Calculated properties

compound	space group	functional	remark	result
GaAl4NAs4	Imm2	DFT-PBEsol	-	unit cell volume 399.6 Å³; number of formula units Z 2; volume per atom 19.98 Å³
sodium calcium phosphide NaCaP	F-43m	r2SCAN+D3(BJ)	-	volume of the unit cell 302.2 Å³; number of atoms in the cell 12
In$_2$AlP$_2$Sb	I4mm	DFT-PBE	-	conventional cell volume (12 atoms) 284.1 Å³
TaPtSi	Pnma	DFT-PBEsol	-	volume of the conventional unit cell 179.0 Å³; number of atoms in the cell 12
CsBaAs	P4/nmm	DFT-PBE	-	volume of the conventional unit cell 280.1 Å³; number of formula units Z 2; volume per atom 46.68 Å³
rhombohedral perovskite CsGeI$_3$	-	r2SCAN+rVV10	-	cell volume V (hexagonal axes) 630.3 Å³; number of formula units Z 3
Ta2VC3	P-3m1	MACE-MPA-0 (machine-learned potential)	-	unit-cell volume (Z = 1) 63.02 Å³; volume per atom 10.50 Å³
zinc-blende GaP	F-43m	PBE+D3(BJ)	-	volume of the unit cell (Z = 4) 165.3 Å³
lanthanum yttrium oxide LaYO$_3$	P-3m1	DFT-PBEsol	-	conventional cell volume (Z = 2) 146.2 Å³
intermetallic Sc$_4$CoAu$_2$Ga	R-3m	DFT-PBEsol	-	unit cell volume (hexagonal axes, Z = 3) 426.2 Å³
lanthanum cerium nitride LaCeN$_2$	R-3m	DFT (r2SCAN)	-	conventional cell volume (hexagonal axes) 208.1 Å³; number of atoms in the cell 12
intermetallic PtFe	R-3m	DFT-PBEsol	-	unit-cell volume (hexagonal axes, 6 atoms) 81.07 Å³
sodium copper platinum oxide Na$_2$CuPt$_2$O$_6$	C2/m	DFT (r2SCAN)	-	unit cell volume 263.8 Å³; number of atoms in the cell 22
scandium zinc indium oxide ScZnInO$_4$	R3m	DFT-PBE	-	volume of the conventional unit cell (hexagonal axes) 274.8 Å³; number of atoms in the cell 21
Ge$_3$Sn$_3$N$_8$	P-6	DFT-PBEsol	doubtful	unit cell volume 201.0 Å³; number of formula units Z 1
rock-salt MnSe	-	MACE-MPA-0 (machine-learned potential)	not the ground state	volume of the unit cell 160.7 Å³; number of formula units Z 4